TiW₅ intermetallic (P3̄m1) was studied in PBEsol+DMFT, where its Sommerfeld coefficient γ equals 6.414 mJ/(mol K²).
tungsten molybdenum aluminum germanide (W₂MoAl₄Ge₂) (C2) was studied in r2SCAN meta-GGA, where its energy above the convex hull equals 55 meV/atom, its cohesive energy equals 5.00 eV atom⁻¹, its density of states at the Fermi level equals 0.29 per eV per atom, its bare Sommerfeld coefficient equals 6.12 mJ/(mol K²), its mass per unit volume equals 8.81 g/cm^3 and its formation enthalpy with spin-orbit coupling equals -0.132 eV atom⁻¹.
Cs₃N₄H₁₂F₃ (I4̄3d) was studied in r2SCAN meta-GGA, where its vibrational entropy at 50 K equals 70 J/(mol K), its vibrational entropy at 100 K equals 172 J/(mol K), its vibrational entropy at 200 K equals 323 J/(mol K), its vibrational entropy at 298 K equals 436 J/(mol K), its vibrational entropy at 600 K equals 669 J/(mol K) and its vibrational entropy at 1000 K equals 871 J/(mol K).
Within r2SCAN+U, NiSeO₃ (Pnma) is found to have a vibrational entropy at 50 K of 4.0 J/(mol K), a vibrational entropy at 100 K of 20.5 J/(mol K), a vibrational entropy at 200 K of 60.0 J/(mol K), a vibrational entropy at 298 K of 94.5 J/(mol K), a vibrational entropy at 600 K of 169.0 J/(mol K) and a vibrational entropy at 1000 K of 229.5 J/(mol K). As measured, NiSeO3 (phase not stated) has a standard entropy of 103.3 J/(mol K) (298 K).
silver copper chromium selenide (AgCuCr₄Se₈) (F4̄3m) was studied in r2SCAN meta-GGA, where its vibrational entropy at 50 K equals 50 J/(mol K), its vibrational entropy at 100 K equals 162 J/(mol K), its vibrational entropy at 200 K equals 350 J/(mol K), its vibrational entropy at 298 K equals 479 J/(mol K), its vibrational entropy at 600 K equals 715 J/(mol K) and its vibrational entropy at 1000 K equals 892 J/(mol K).
CaCu5-type Ni₅La (P6/mmm) was studied in PBEsol+DMFT at 600 K with a fixed double counting, paramagnetic, where its calculated paramagnetic-phase band gap from dynamical mean-field theory equals 0.0 eV, its correlation-induced mass enhancement calculated with DMFT equals 1.73, its electronic specific heat coefficient γ per formula unit from dynamical mean-field theory equals 39.1 mJ/(mol K²), its highest DMFT-calculated instantaneous local moment along the quantization axis equals 1.03 μ_B and its max. long-lived local moment m_z (DMFT, PM phase) equals 0.19 μ_B. Experimentally, it has a band gap of 0 eV (Haucke compound, a metal, no gap) and a Sommerfeld coefficient of 36.48 mJ/(mol K²) (from data at 1-5 K, heat capacity).
Within r2SCAN meta-GGA, Au₄Zn₃ intermetallic (R3̄m) is found to have an energy above the convex hull of 42 meV/atom, a cohesive energy of 2.75 eV atom⁻¹, a density of states at the Fermi level of 0.27 per eV per atom, a bare Sommerfeld coefficient of 4.55 mJ/(mol K²), a mass per unit volume of 13.87 g/cm^3 and a formation enthalpy with spin-orbit coupling of -0.168 eV atom⁻¹.
Sr2NiZnGa2 (Ibam) was studied in r2SCAN meta-GGA, where its energy above the convex hull equals 63 meV/atom, its cohesive energy equals 2.93 eV atom⁻¹, its density of states at the Fermi level equals 0.63 per eV per atom, its bare Sommerfeld coefficient equals 8.88 mJ/(mol K²) and its mass per unit volume equals 5.17 g/cm^3.
La6CoPd2Pt (P21/c) was studied in r2SCAN meta-GGA, where its energy above the convex hull equals 69 meV/atom, its cohesive energy equals 4.79 eV atom⁻¹, its density of states at the Fermi level equals 0.89 per eV per atom, its bare Sommerfeld coefficient equals 20.9 mJ/(mol K²), its mass per unit volume equals 7.35 g/cm^3 and its formation enthalpy with spin-orbit coupling equals -0.560 eV atom⁻¹.
Within r2SCAN+U+rVV10, manganese fluoride (MnF₄) (P2₁/c) is found to have a molar heat capacity at constant volume at 50 K of 16.5 J/(mol K), a molar heat capacity at constant volume at 100 K of 42.0 J/(mol K), a molar heat capacity at constant volume at 200 K of 77.5 J/(mol K), a molar heat capacity at constant volume at 298 K of 96.0 J/(mol K), a molar heat capacity at constant volume at 600 K of 115.5 J/(mol K) and a molar heat capacity at constant volume at 1000 K of 121.0 J/(mol K).
zinc gallium vanadium oxide (Zn₂GaV₃O₈) (R3̄) was studied in r2SCAN+U, where its vibrational entropy at 50 K equals 8 J/(mol K), its vibrational entropy at 100 K equals 45 J/(mol K), its vibrational entropy at 200 K equals 141 J/(mol K), its vibrational entropy at 298 K equals 234 J/(mol K), its vibrational entropy at 600 K equals 442 J/(mol K) and its vibrational entropy at 1000 K equals 612 J/(mol K).
Within PBEsol+DMFT, vanadium manganese gallium carbide (VMnGaC) (P6₃mc) is found to have a Sommerfeld coefficient γ of 23.464 mJ/(mol K²).
Within r2SCAN+rVV10, potassium chromium telluride (KCr₅Te₈) (C2/m) is found to have an energy above the convex hull of 0.0 meV/atom, a cohesive energy of 3.40 eV atom⁻¹, a density of states at the Fermi level of 0.25 per eV per atom, a bare Sommerfeld coefficient of 8.1 mJ/(mol K²), a mass per unit volume of 5.82 g/cm^3 and a formation enthalpy with spin-orbit coupling of -0.556 eV atom⁻¹.
cesium scandium hafnium telluride (CsSc₁₀Hf₄Te₂₄) (C2/m) (element: Cs) was studied in a learned potential, harmonic, at constant volume, without any electrons' part, on a structure that the potential relaxed and DFT didn't, where its MLIP harmonic C_V(298 K) equals 940 J/(mol K).
Within r2SCAN, harmonic, at constant volume, HfRb₂Si₃O₉ (P6₃/m) is found to have a harmonic vibrational heat capacity at 298 K calculated with r2SCAN of 258 J/(mol K).
strontium nickel palladium arsenide (Sr₂NiPd₄As₃) (P4̄m2) was studied in r2SCAN meta-GGA, where its energy above the convex hull equals 100 meV/atom, its cohesive energy equals 4.03 eV atom⁻¹, its density of states at the Fermi level equals 0.56 per eV per atom, its bare Sommerfeld coefficient equals 13.1 mJ/(mol K²) and its mass per unit volume equals 7.60 g/cm^3.
Within DFT (PBEsol), AgCu₂Pt intermetallic (P6̄m2) is found to have a minimum optical phonon frequency ω_min at the Γ point (imaginary modes negative) of 53.96 cm⁻¹, an isotropically averaged linear thermal expansion coefficient (TEC) at room temperature of 13.15 ppm/K, a linear thermal expansion coefficient perpendicular to the c axis at room temperature of 11.53 ppm/K, a linear expansion coefficient α_∥c at room temperature of 16.38 ppm/K, a mode-averaged Grüneisen parameter at room temperature of 2.377 and a constant-pressure heat capacity at room temperature of 99.44 J/(mol K).
γ-PdCl₂ was studied in r2SCAN+rVV10, where its vibrational entropy at 50 K equals 12.9 J/(mol K), its vibrational entropy at 100 K equals 34.2 J/(mol K), its vibrational entropy at 200 K equals 70.5 J/(mol K), its vibrational entropy at 298 K equals 96.6 J/(mol K), its vibrational entropy at 600 K equals 146.4 J/(mol K) and its vibrational entropy at 1000 K equals 184.2 J/(mol K). Experimentally, PdCl2 (phase not stated) has a standard entropy of 103.8 J/(mol K) (298 K).
Within PBEsol+DMFT, T′-CuLa₂O₄ (I4/mmm) (ε_biax = +1% in the (001) plane) (remark: doubtful: the run may have ended in a false, metastable or unconverged electronic or spin state) is found to have a Sommerfeld coefficient γ of 2.485 mJ/(mol K²).
Sr₃Ag₄Au₂ intermetallic (C2/m) was studied in r2SCAN meta-GGA, where its energy above the convex hull equals 14 meV/atom, its cohesive energy equals 3.10 eV atom⁻¹, its density of states at the Fermi level equals 0.34 per eV per atom, its bare Sommerfeld coefficient equals 7.11 mJ/(mol K²), its mass per unit volume equals 7.71 g/cm^3 and its formation enthalpy with spin-orbit coupling equals -0.463 eV atom⁻¹.
Within r2SCAN+rVV10, Si₂₉.₁Al₅.₁O₆₅.₈ glass (remark: a learned potential made the glass) is found to have a vibrational entropy at room temperature of 1.68 k_B per atom and a zero-point energy per atom of 103 meV/atom.
hafnium aluminum niobium nitride (HfAlNbN₃) (P3̄m1) (P3̄m1 chemical order, 0% hetero-pairs) was studied in PBEsol+DMFT, where its Sommerfeld coefficient γ equals 4.476 mJ/(mol K²).
Within r2SCAN meta-GGA, calcium tantalum oxide (Ca₃Ta₂O₈) (C2/c) is found to have a molar heat capacity at constant volume at 50 K of 42 J/(mol K), a molar heat capacity at constant volume at 100 K of 108 J/(mol K), a molar heat capacity at constant volume at 200 K of 202 J/(mol K), a molar heat capacity at constant volume at 298 K of 251 J/(mol K), a molar heat capacity at constant volume at 600 K of 302 J/(mol K) and a molar heat capacity at constant volume at 1000 K of 316 J/(mol K).
Within r2SCAN meta-GGA, Sc4RhPd3 (P4/mmm) is found to have an energy above the convex hull of 4 meV/atom, a cohesive energy of 5.18 eV atom⁻¹, a density of states at the Fermi level of 0.58 per eV per atom, a bare Sommerfeld coefficient of 10.96 mJ/(mol K²) and a mass per unit volume of 7.13 g/cm^3.